Calculations on monoclinic C12H8N2O5 (No. 15) with r2SCAN+rVV10 yield a 2p-projected electron count per C site in the occupied bands of 2.8, an occupied C 2p band centre relative to the VBM of -4.89 eV, a 1s-projected electron count per H site in the occupied bands of 0.7, an occupied H 1s band centre relative to the VBM of -5.92 eV, a 2p-projected electron count per O site in the occupied bands of 4.3 and an occupied O 2p band centre relative to the VBM of -3.80 eV.
Calculations on Zr2PdH2 (I4/mmm) with SevenNet-0 (machine-learned potential) yield a lowest q = 0 optical phonon frequency ν_opt (minus sign if imaginary) of 77.11 cm^-1.
With DFT (r2SCAN), we obtain for LaBi3O4Cl4 (Amm2) a ΔE(VB1–VB2) of 0.05 eV.
Calculations on cubic Rb2KIrH6 (No. 225) with hybrid DFT (HSE06) yield a calculated band gap of 4.38 eV.
Calculations on Mg2B24C (P-4n2) with DFT (r2SCAN) yield a calculated band gap of 2.74 eV.
Calculations on the Mg_Sc-Zr_Sc associate in C-type scandium(III) oxide with hybrid DFT (HSE06) yield a metastable acceptor level (0/−1) above E_v of 5.45 eV, a metastable acceptor level (0/−1) below E_c of 0.25 eV, a metastable double acceptor level (−1/−2) above E_v of 5.39 eV and a metastable double acceptor level (−1/−2) below E_c of 0.30 eV.
With DFT (r2SCAN), we obtain for tetragonal Sr2Ca2P2O (No. 139) (at 600 K) a κ_ph ∥ a of 2.2 W m⁻¹ K⁻¹, a lattice thermal conductivity along [010] of 2.2 W m⁻¹ K⁻¹ and a lattice thermal conductivity along the c axis of 1.8 W m⁻¹ K⁻¹.
Calculations on trigonal CaPdPO6 (No. 149) with DFT (PBEsol) yield an atomic volume of 11.3 Å3/atom.
With DFT (r2SCAN), we obtain for tetragonal Mg2Ga4Ge (No. 139) a 4p-projected electron count per Ge site in the occupied bands of 3.0 and an occupied Ge 4p band center relative to the Fermi level of -3.62 eV.
Calculations on the (211) surface of Sn4S5 (I4/m) with r2SCAN+rVV10 yield a γ_surf of 0.30 J/m^2.
Calculations on N on O's site in In3PO4 (P63) (site 2b at 1/3 2/3 0.19) with r2SCAN with HSE06 band edges yield an acceptor level (0/−1) below E_c of 1.15 eV.
With DFT (r2SCAN), we obtain for rhombohedral Ba2EuTaO6 (No. 148) a magnitude of the Ta quadrupole coupling constant of 35.7 MHz, a highest NQR transition frequency for Ta of 7.64 MHz, a V_zz(O) of 0.73 ×10²¹ V/m², an oxygen electric field gradient (EFG) asymmetry parameter of 0.53, a magnitude of the O quadrupole coupling constant of 0.452 MHz and a highest NQR transition frequency for O of 0.129 MHz.
Calculations on MgTi2Ta (P4/mmm) with DFT (r2SCAN) yield a Ti–Ta nearest-neighbor distance of 2.79 Å and a Mg–Ti nearest-neighbor distance of 3.02 Å.
Calculations on Li_Zn in defect chalcopyrite zinc gallium selenide (in the growth that favours it most) with r2SCAN with HSE06 band edges (remark: further charges may be stable) yield a defect formation energy with E_F halfway between the VBM and CBM of 0.05 eV.
Calculations on monoclinic CsCuCrCl6 (No. 5) with r2SCAN+U+rVV10 yield an atomic volume of 28.6 Å3/atom.
Calculations on the (10-1) monoclinic Ca2InRhO6 surface (No. 14) (O termination above O, O and Ca2InRh) with DFT (r2SCAN) yield a mean of the two principal surface stresses (tension positive) of 0.9 N/m.